Simulation summary

rhombohedral K$_{3}$CaY$_{3}$Te$_{7}$ in R3m, no. 160; r2SCAN+rVV10 (remark: the crystal is unstable); ΔE$_{rxn}$ for Te(s) release: 3.14 eV per Te atom